Calculated properties

monoclinic ordered PbZr<sub>0.75</sub>Ti<sub>0.25</sub>O<sub>3</sub> [Cm] was studied in DFT (r2SCAN), where its largest electro-optic tensor element r<sub>ij</sub> equals 12.9 pm/V, its maximum n³r equals 169 pm/V and its highest n³r normalized by the relative permittivity in the field direction equals 5.99 pm/V.
taaffeite (Al<sub>8</sub>BeMg<sub>3</sub>O<sub>16</sub>) was studied in DFT (r2SCAN), where its largest electro-optic tensor element r<sub>ij</sub> equals 0.11 pm/V and its highest n³r normalized by the relative permittivity in the field direction equals 0.07 pm/V.
triclinic CeHf<sub>7</sub>O<sub>16</sub> [P1] was studied in DFT (r2SCAN), where its largest electro-optic tensor element r<sub>ij</sub> equals 6.67 pm/V, its maximum n³r equals 73.3 pm/V and its highest n³r normalized by the relative permittivity in the field direction equals 2.82 pm/V.
tetragonal Ag<sub>2</sub>MgS<sub>4</sub>Si [I-4] was studied in DFT (r2SCAN), where its largest electro-optic tensor element r<sub>ij</sub> equals 1.98 pm/V, its maximum n³r equals 23.8 pm/V and its highest n³r normalized by the relative permittivity in the field direction equals 3.12 pm/V.